First-principles data

| formula | symmetry | functional | result |
|---|---|---|---|
| KRbSnCl<sub>6</sub> | P3m1, no. 156 | LDA | unit cell volume 230.3 Å³; number of formula units Z 1; volume per atom 25.59 Å³ |
| Ba<sub>3</sub>Ag<sub>3</sub>Cd<sub>2</sub>InGe<sub>6</sub> | F222, no. 22 | PET-MAD-S 1.6 (machine-learned potential) | unit cell volume (Z = 4) 1436 Å³ |
| Sr4Pt3Bi8 | P-4m2 | r2SCAN+rVV10 | cell volume (Z = 1) 447.1 Å³ |
| PbBi<sub>4</sub>S<sub>7</sub> | Cm, no. 8 | r2SCAN+rVV10 | unit-cell volume (24 atoms) 620.9 Å³ |
| GaSb | - | revTPSS | unit cell volume (8 atoms) 229.7 Å³ |
| K<sub>3</sub>N | P4/mmm, no. 123 | r2SCAN+rVV10 | cell volume V (4 atoms) 174.2 Å³ |
| Sr<sub>2</sub>Pd<sub>2</sub>Si | C2/c, no. 15 | r2SCAN | volume of the conventional unit cell (20 atoms) 470.0 Å³ |
| PtTe5 | P2/m | HSE06 | unit cell volume (Z = 1) 177.8 Å³; volume per atom 29.63 Å³ |